Computed values

BiVO3 in R3c, #161 was studied in r2SCAN, where its cell volume V (hexagonal axes) equals 369.6 Å³ and its number of formula units Z equals 6.